First-principles data

Crystal & Space group & Functional & Result \\
\hline
InVP2Br2 & P-6m2 & PBE+D3(BJ) & volume of the unit cell 136.8 Å³; number of atoms in the cell 6 \\
cupric oxide & P4_2/mmc & r²SCAN & volume of the unit cell 43.15 Å³; number of formula units Z 2 \\
Ta3CuAu2Zn6 & Cmmm & LDA & volume of the unit cell (24 atoms) 347.3 Å³ \\
La2Sc2O & P4/mmm & r²SCAN & volume of the unit cell (5 atoms) 120.8 Å³; volume per atom 24.16 Å³ \\
InGa3Al2As6 & Cm & MACE-MPA-0 (machine-learned potential) & volume of the unit cell 588.7 Å³; number of atoms in the cell 24; volume per atom 24.53 Å³ \\
CuNiSn8 & C222 & GGA-PBEsol & volume of the unit cell (20 atoms) 453.3 Å³ \\
ScSn3Si4 & Pm-3m & r²SCAN & volume of the unit cell 176.3 Å³; number of formula units Z 1 \\
MgCdZnO3 & Cm & LDA & volume of the unit cell 154.3 Å³; number of atoms in the cell 12 \\
Th2NbN3 & Immm & r2SCAN+rVV10 & volume of the unit cell 185.6 Å³; number of formula units Z 2 \\
CsBr3 & R-3m & GGA-PBEsol & volume of the unit cell (hexagonal axes, Z = 3) 434.5 Å³ \\
CuAgZnSiSe4 & I-4 & r²SCAN & volume of the unit cell 361.7 Å³; number of atoms in the cell 16 \\
Y4Hf3O12 & P-1 & GGA-PBEsol & volume of the unit cell (Z = 1) 244.7 Å³ \\
LaCu4Ag2 & I4/mmm & GGA-PBEsol & volume of the unit cell (14 atoms) 225.3 Å³; volume per atom 16.09 Å³ \\
AuS2 & Pa-3 & LDA & volume of the unit cell (12 atoms) 221.3 Å³; volume per atom 18.44 Å³ \\
ZnIn2SnO6 & P-6m2 & GGA-PBEsol & volume of the unit cell (Z = 1) 127.4 Å³ \\
2H delafossite AuAlO2 & - & SevenNet-l3i5 (machine-learned potential) & volume of the unit cell 92.25 Å³; number of formula units Z 2 \\
Sn2GeSiO8 & Pm & r²SCAN & volume of the unit cell 123.1 Å³; number of atoms in the cell 12; volume per atom 10.26 Å³ \\
Zr2Cu2Ag2InAl & P-4m2 & MACE-MPA-0 (machine-learned potential) & volume of the unit cell 139.9 Å³; number of formula units Z 1; volume per atom 17.48 Å³ \\
molybdenum & - & r²SCAN & volume of the unit cell (2 atoms) 31.25 Å³ \\
CaAgCu2Co2Ge2O12 & Pnnn & r²SCAN & volume of the unit cell (Z = 2) 376.8 Å³ \\
Ca2AgSbS4 & Cmmm & r²SCAN & volume of the unit cell 357.5 Å³; number of atoms in the cell 16 \\
Rb2TiIBr5 & I4mm & r2SCAN+rVV10 & volume of the unit cell (Z = 2) 592.0 Å³; volume per atom 32.89 Å³ \\
Na2CsNbO4 & I-42m & GAM & volume of the unit cell (16 atoms) 302.1 Å³ \\
Ga2Al10As3P5Sb4 & Cm & r²SCAN & volume of the unit cell 1147 Å³; number of formula units Z 2 \\